r2SCAN with HSE06 band edges predicts that Co on Al's site in 4H-AlN (space group P63mc) (site 2b at 1/3 2/3 0.25) has a charge-state transition level (2+/1+) referenced to the VBM of 0.60 eV, a charge-state transition level (2+/1+) under the CBM of 4.70 eV, a charge-state transition level (1+/0) referenced to the VBM of 1.30 eV, a charge-state transition level (1+/0) under the CBM of 4.01 eV, a charge-state transition level (0/1−) referenced to the VBM of 2.62 eV and a charge-state transition level (0/1−) under the CBM of 2.68 eV. r²SCAN predicts that rhombohedral BiRbKCsF6 (space group R3) has a ρ of 4.481 g/cm3, a mean distance to the closest neighbouring atom of 2.430 angstrom, a lattice constant a of 6.744 angstrom, a unit cell dimension c of 16.38 angstrom, a mean interatomic distance between rubidium and its 6 nearest neighbouring atoms of 2.901 angstrom and a mean interatomic distance between potassium and its 6 nearest neighbouring atoms of 2.598 angstrom. r²SCAN gives cubic FeN (space group F-43m) (remark: With all its spins parallel, the crystal lies 261 meV per spin above this order in r2SCAN, which is far less than in the model. So its spins don't follow the model, and none of these values can be relied on) a mean atomic spin moment of iron including its induced spin density of 3.79 μ_B. r2SCAN+rVV10 with HSE06 band edges gives Cu(i) in I-WCu2S4 (space group I-42m) (in the growth that favours it most) an energy of formation for net charge +1 with the electron chemical potential at the VBM of -0.30 eV and an energy of formation for net charge 0 with the electron chemical potential at the VBM of 1.45 eV. r2SCAN+rVV10 predicts that RaPbF4 (space group P4/nmm) has an energy above the convex hull of 6 meV atom⁻¹, an E_coh of 4.73 eV per atom, a ρ of 7.96 g/cm3 and a ΔH_f (incl. SOC) of -3.289 eV per atom. r2SCAN+D3(BJ) gives trigonal WSSe (space group P-3m1) (-0.8% biaxial strain in the (0001) plane) an elastic strain energy of 2.222 meV atom⁻¹ and an average in-plane stress (tensile positive) of -2.263 GPa. r2SCAN+rVV10 predicts that monoclinic AlSe (space group C2/m) has a m_h at 20° to [100] of 0.19 m_0, a m_h* (∥ b) of 1.8 m_0 and a hole eff. mass (20° from ab-plane normal) of 2.0 m_0. r2SCAN+rVV10 shifted to the HSE06 gap predicts that monoclinic CuLaBaTe3 (space group P2_1/m) has a computed absorption edge offset above E_g of 0.87 eV, a lowest photon energy with direct absorption coefficient α_dir ≥ 10 μm⁻¹ of 2.61 eV, a direct absorption coefficient at 589 nm of 1.3 per μm and an ideal PCE at 0.5 μm absorber thickness (direct transitions only) of 14.8 %.